Computed values

r2SCAN meta-GGA run on ordered Hf0.25Zr0.75Si [Pm, #6] finished: energy above hull = 1 meV/atom, cohesive energy = 6.21 eV/atom, states at Fermi level = 0.21 per eV per atom, unenhanced Sommerfeld coefficient = 1.00 mJ/(mol K²), density = 6.71 g/cm³, formation energy with spin-orbit coupling = -0.949 eV/atom
r2SCAN meta-GGA run on FeRuPtGa [F-43m] finished: energy above hull = 0.0 meV/atom, cohesive energy = 5.26 eV/atom, states at Fermi level = 0.37 per eV per atom, unenhanced Sommerfeld coefficient = 3.52 mJ/(mol K²), density = 12.69 g/cm³, formation energy with spin-orbit coupling = -0.374 eV/atom
r2SCAN meta-GGA run on BaSrAuGe3 [Fmmm] finished: energy above hull = 3 meV/atom, cohesive energy = 3.87 eV/atom, states at Fermi level = 0.15 per eV per atom, unenhanced Sommerfeld coefficient = 2.04 mJ/(mol K²), density = 6.67 g/cm³, formation energy with spin-orbit coupling = -0.732 eV/atom
r2SCAN meta-GGA run on Hf3Ti4As4 [Immm] finished: energy above hull = 97 meV/atom, cohesive energy = 5.40 eV/atom, states at Fermi level = 0.49 per eV per atom, unenhanced Sommerfeld coefficient = 12.8 mJ/(mol K²), density = 8.86 g/cm³, formation energy with spin-orbit coupling = -0.918 eV/atom
r2SCAN meta-GGA run on PdAg6Au5 [Immm, #71] finished: energy above hull = 0.0 meV/atom, cohesive energy = 3.30 eV/atom, states at Fermi level = 0.22 per eV per atom, unenhanced Sommerfeld coefficient = 6.4 mJ/(mol K²), density = 14.07 g/cm³, formation energy with spin-orbit coupling = -0.096 eV/atom
r2SCAN meta-GGA run on Y2PtGe2 [C2/m, #12] finished: energy above hull = 20 meV/atom, cohesive energy = 5.45 eV/atom, states at Fermi level = 0.53 per eV per atom, unenhanced Sommerfeld coefficient = 6.30 mJ/(mol K²), density = 8.24 g/cm³, formation energy with spin-orbit coupling = -1.108 eV/atom
r2SCAN meta-GGA run on MgRuIr2 [P4/mmm, #123] finished: energy above hull = 86 meV/atom, cohesive energy = 5.74 eV/atom, states at Fermi level = 0.68 per eV per atom, unenhanced Sommerfeld coefficient = 6.44 mJ/(mol K²), density = 14.57 g/cm³, formation energy with spin-orbit coupling = -0.178 eV/atom
r2SCAN+rVV10 run on K5Eu3Cl12 [P-62m, #189] finished: energy above hull = 0.0 meV/atom, cohesive energy = 3.92 eV/atom, states at Fermi level = 0.72 per eV per atom, unenhanced Sommerfeld coefficient = 33.8 mJ/(mol K²), density = 3.01 g/cm³
r2SCAN meta-GGA run on SrFe2Si2 [Fddd] finished: energy above hull = 149 meV/atom, cohesive energy = 4.30 eV/atom, states at Fermi level = 0.45 per eV per atom, unenhanced Sommerfeld coefficient = 5.30 mJ/(mol K²), density = 4.71 g/cm³
r2SCAN meta-GGA run on Pd8PtAl2 [C2/m] finished: energy above hull = 27 meV/atom, cohesive energy = 4.63 eV/atom, states at Fermi level = 0.77 per eV per atom, unenhanced Sommerfeld coefficient = 19.9 mJ/(mol K²), density = 11.33 g/cm³, formation energy with spin-orbit coupling = -0.476 eV/atom
r2SCAN meta-GGA run on Sc4Ru3Ag [R-3m] finished: energy above hull = 17 meV/atom, cohesive energy = 5.28 eV/atom, states at Fermi level = 0.41 per eV per atom, unenhanced Sommerfeld coefficient = 7.68 mJ/(mol K²), density = 7.22 g/cm³
r2SCAN meta-GGA run on cubic perovskite SrFeO3 [Pm-3m] finished: energy above hull = 0.0 meV/atom, cohesive energy = 5.28 eV/atom, states at Fermi level = 0.17 per eV per atom, unenhanced Sommerfeld coefficient = 2.00 mJ/(mol K²), density = 5.66 g/cm³ [expt.: density = 5.488 g/cm³ (perovskite, from unit-cell volume)]
r2SCAN meta-GGA run on Ru3Ir7 [C2/m, #12] finished: energy above hull = 5 meV/atom, cohesive energy = 6.91 eV/atom, states at Fermi level = 0.83 per eV per atom, unenhanced Sommerfeld coefficient = 19.5 mJ/(mol K²), density = 19.58 g/cm³, formation energy with spin-orbit coupling = -0.047 eV/atom
r2SCAN meta-GGA run on Ca2Cu3In [Fmmm, #69] finished: energy above hull = 144 meV/atom, cohesive energy = 3.18 eV/atom, states at Fermi level = 0.58 per eV per atom, unenhanced Sommerfeld coefficient = 8.22 mJ/(mol K²), density = 4.94 g/cm³
r2SCAN meta-GGA run on Hf2Pd3Cu2 [C2/m] finished: energy above hull = 54 meV/atom, cohesive energy = 5.25 eV/atom, states at Fermi level = 0.36 per eV per atom, unenhanced Sommerfeld coefficient = 5.88 mJ/(mol K²), density = 12.31 g/cm³, formation energy with spin-orbit coupling = -0.563 eV/atom
r2SCAN meta-GGA run on Ag3Au13 [Amm2, #38] finished: energy above hull = 4 meV/atom, cohesive energy = 3.36 eV/atom, states at Fermi level = 0.24 per eV per atom, unenhanced Sommerfeld coefficient = 9.0 mJ/(mol K²), density = 17.14 g/cm³, formation energy with spin-orbit coupling = -0.039 eV/atom